Q: What does r2SCAN+rVV10 give for HgTe in P2/c, No. 13?
A: The unit-cell volume is 372.0 Å³, the number of formula units Z is 6 and the volume per atom is 31.00 Å³.

Q: What does PBE+D3 give for melilite-type ZnCa2Si2O7?
A: The unit-cell volume is 306.7 Å³, the number of atoms in the cell is 24 and the volume per atom is 12.78 Å³.

Task: estimate the EAM (force field) result for AuPt in P4/mmm, No. 123.
Answer: unit-cell volume 31.93 Å³, number of formula units Z 1 and volume per atom 15.96 Å³

Task: estimate the DFT (r2SCAN) result for Rb2SnO6H6 in R-3, No. 148.
Answer: unit-cell volume (hexagonal axes, Z = 3) 512.1 Å³

Q: What does DFT (PBEsol) give for Na5PS in P4/mmm, No. 123?
A: The unit-cell volume (Z = 1) is 152.6 Å³.

Task: estimate the DFT (r2SCAN) result for AgGdSb2 in P4/nmm, No. 129.
Answer: unit-cell volume 199.4 Å³, number of atoms in the cell 8 and volume per atom 24.93 Å³

Q: What does hybrid DFT (HSE06) give for PdPrCsO3 in C2/m, No. 12?
A: The unit-cell volume (24 atoms) is 426.0 Å³.

Task: estimate the SevenNet-l3i5 (machine-learned potential) result for CdMgSe2 in P4/mmm.
Answer: unit-cell volume (4 atoms) 90.16 Å³

Q: What does hybrid DFT (HSE06) give for IrLa in P6_3/mmc, No. 194?
A: The unit-cell volume is 99.77 Å³, the number of atoms in the cell is 4 and the volume per atom is 24.94 Å³.

Q: What does DFT (PBE) give for Mn3MgLi2O8 in R-3m, No. 166?
A: The unit-cell volume (hexagonal axes) is 423.2 Å³ and the number of atoms in the cell is 42.

Q: What does PET-OMAD-S (machine-learned potential) give for GaCuPdBa in R3m, No. 160?
A: The unit-cell volume (hexagonal axes) is 271.9 Å³, the number of atoms in the cell is 12 and the volume per atom is 22.66 Å³.

Task: estimate the DFT (r2SCAN) result for Na3Sc2PaS6 in C2/m.
Answer: unit-cell volume 509.0 Å³ and number of formula units Z 2

Task: estimate the r2SCAN+D3(BJ) result for Ag3Au in C2/m, No. 12.
Answer: unit-cell volume 135.5 Å³, number of atoms in the cell 8 and volume per atom 16.93 Å³

Task: estimate the DFT (r2SCAN) result for Mo3InN5 in P3m1, No. 156.
Answer: unit-cell volume (Z = 1) 99.36 Å³ and volume per atom 11.04 Å³

Q: What does PBE+D3 give for rock-salt MgS?
A: The unit-cell volume is 140.2 Å³ and the number of formula units Z is 4.

Task: estimate the HSE06+D3 result for Sc(SeH)S in Cmc21.
Answer: unit-cell volume (Z = 4) 330.2 Å³ and volume per atom 20.64 Å³

Q: What does DFT (LDA) give for Pb2ZrTiO6 in P4mm?
A: The unit-cell volume is 131.2 Å³, the number of atoms in the cell is 10 and the volume per atom is 13.12 Å³.

Q: What does DFT (r2SCAN) give for Sn2InLa2 in Pbam, No. 55?
A: The unit-cell volume (Z = 4) is 618.4 Å³.

Task: estimate the r2SCAN+rVV10 result for MgHF in Pmn2_1, No. 31.
Answer: unit-cell volume 62.64 Å³ and number of atoms in the cell 6

Q: What does r2SCAN+rVV10 give for LiKO in Cmce, No. 64?
A: The unit-cell volume (24 atoms) is 373.2 Å³.

Task: estimate the DFT (PBEsol) result for NiAuSn in I4/mmm.
Answer: unit-cell volume (12 atoms) 203.5 Å³ and volume per atom 16.96 Å³

Task: estimate the DFT (r2SCAN) result for PbLuLi in P-62m, No. 189.
Answer: unit-cell volume (Z = 3) 206.9 Å³ and volume per atom 22.99 Å³

Task: estimate the PET-OMat-S (machine-learned potential) result for AlGa2NAs2 in Cm, No. 8.
Answer: unit-cell volume 226.1 Å³ and number of formula units Z 2

Task: estimate the DFT (PBE) result for Ni2TeO6 in P4_2/mnm, No. 136.
Answer: unit-cell volume (18 atoms) 184.8 Å³

Task: estimate the vdW-DF-cx result for NbAl2 in P6/mmm.
Answer: unit-cell volume (3 atoms) 48.93 Å³ and volume per atom 16.31 Å³

Q: What does DFT (r2SCAN) give for FeNa2GeS4 in I-42m, No. 121?
A: The unit-cell volume is 324.2 Å³, the number of atoms in the cell is 16 and the volume per atom is 20.26 Å³.

Q: What does DFT (PBE) give for GeCSi6 in R3?
A: The unit-cell volume (hexagonal axes, Z = 3) is 394.4 Å³ and the volume per atom is 16.43 Å³.

Q: What does B3LYP give for pyrite-type PtAs2?
A: The unit-cell volume (Z = 4) is 225.8 Å³ and the volume per atom is 18.82 Å³.

Q: What does DFT (PBEsol) give for omeiite (OsAs2)?
A: The unit-cell volume is 101.4 Å³ and the number of atoms in the cell is 6.

Q: What does PET-OMat-S (machine-learned potential) give for NaIrS2 in P3m1?
A: The unit-cell volume is 79.43 Å³ and the number of formula units Z is 1.

Task: estimate the DFT (r2SCAN) result for Tm2C3O9 in I2_13, No. 199.
Answer: unit-cell volume 728.6 Å³, number of formula units Z 4 and volume per atom 13.01 Å³

Q: What does DFT (r2SCAN) give for AlCuCo2 in P4/mmm, No. 123 (remark: doubtful)?
A: The unit-cell volume (Z = 1) is 45.68 Å³.